First-principles data

HLi (P6$_3$/mmc) | DFT (r2SCAN) | net magnetic moment μ: 0.00 Bohr magnetons per atom